Within r2SCAN with HSE06 band edges, Si on P's site in α-ZnP2 (space group P43212) (site 8b at 0.18 0.7 0.44) (remark: further charges may be stable) is found to have a (0/−1) thermodynamic transition level above the valence band edge of 0.81 eV and a (0/−1) thermodynamic transition level below the conduction band edge of 1.34 eV.

An O vacancy defect adjacent to O-site N (Vac_O–N_O) in baddeleyite (zirconia) was studied in HSE06 (remark: at or just beyond a band edge in HSE06), where its (−1/−2) thermodynamic transition level above the valence band edge equals 5.21 eV and its (−1/−2) thermodynamic transition level below the conduction band edge equals -0.01 eV.

Within r2SCAN, As on Si's site next to Mg on Si's site in α-quartz SiO2 (space group P3221) (remark: the host may rearrange around As_Si–Mg_Si(+2); the host may rearrange around As_Si–Mg_Si(+1)) is found to have a (+2/+1) thermodynamic transition level above the valence band edge of -0.46 eV.

Within HSE06, an Ag-on-Ca antisite (Ag_Ca) in CaAgScS3 (space group P2_1/m, #11) is found to have a (0/−1) thermodynamic transition level above the valence band edge of 0.02 eV and a (0/−1) thermodynamic transition level below the conduction band edge of 1.54 eV.

Within HSE06, a Cu vacancy defect (Vac_Cu) in Cu2CdSiSeS3 (space group Cm, #8) is found to have a (0/−1) thermodynamic transition level above the valence band edge of 0.12 eV and a (0/−1) thermodynamic transition level below the conduction band edge of 1.97 eV.

Al-site Si (Si_Al) in K3AlAs2 (space group P-1, #2) (Wyck. 2i, x/a = 0.17, y/b = 0.11, z/c = 0.51) was studied in r2SCAN+rVV10 with HSE06 band edges, where its (+1/0) thermodynamic transition level above the valence band edge equals 1.12 eV and its (+1/0) thermodynamic transition level below the conduction band edge equals 0.03 eV.